Computed values

orthorhombic Ca5YAu6 (space group #71) / r²SCAN / DOS at the Fermi level 0.60 per eV per atom
tetragonal RbClF (space group #139) / PET-MAD-S 1.6 (machine-learned potential) / bulk modulus 23 GPa
Ti4WRu3 (space group P4/mmm) / SevenNet-l3i5 (machine-learned potential) / elastic tensor component C44 42.33 GPa / νH 0.390 / polycrystalline longitudinal elastic wave velocity vl 5.576 km s⁻¹ / aggregate shear-wave velocity VS 2.366 km s⁻¹ / ΘD (elastic) 322.5 K
Ga5As3S3 (space group Pmm2) / HSE06 + SOC / undoped electrical conductivity over relaxation time at 900 K 0.00011 ×10¹⁸ per Ω m s
Cu2ZnGeTe4 (space group I-42m), Hf substituting for Zn, 1 in 4 / HSE / calculated energy gap between occupied and unoccupied states 0.000 eV
ScMoF6 (space group Fm-3m) / r2SCAN+U / TCW -15 K
tetragonal Ag7Cu (space group #123) / GGA-PBEsol / mean atomic volume 16 Å3/atom
Nb3CoAl3Ge2 (space group P-62m) / r²SCAN / optical dielectric constant (real part, 633 nm) 4.4 / imaginary part of the dielectric function at 633 nm 24
monoclinic Ba5Ag5Zn2 (space group #12), Zn 2p core level, reference: zinc, in space group 194 / r²SCAN / Fermi-level-referenced binding energy (BE) 1021.48 eV / shift in binding energy -0.32 eV / initial-state shift -0.21 eV / core-hole screening contribution to the binding energy shift -0.11 eV
monoclinic NaBaFe2F9 (space group #14) / r2SCAN+U shifted to the HSE06 gap / photon energy at which the direct absorption coefficient reaches 1 μm⁻¹ 5.29 eV / calculated absorption onset relative to the band gap 0.01 eV / photon energy at which the direct absorption coefficient reaches 10 μm⁻¹ 5.47 eV / direct optical absorption coefficient α at λ = 589 nm 0.00 per μm / theoretical maximum power conversion efficiency of a 0.5 μm thick solar cell from direct absorption 0.0 %
BaVO3Cl (space group Pnma) / HSE / optical permittivity ε_opt 3.64 / refractive index n 1.91 / Δn 0.238 / below-gap reflectance 0.098 / electronic polarisability 11.4 Å³ per formula unit
rhombohedral Tl3Sr2BiO8 (space group #160) / r2SCAN shifted to the HSE06 gap / calculated absorption onset relative to the band gap 0.09 eV / photon energy at which the direct absorption coefficient reaches 10 μm⁻¹ 2.98 eV / direct optical absorption coefficient α at λ = 589 nm 0.00 per μm / theoretical maximum power conversion efficiency of a 0.5 μm thick solar cell from direct absorption 12.7 %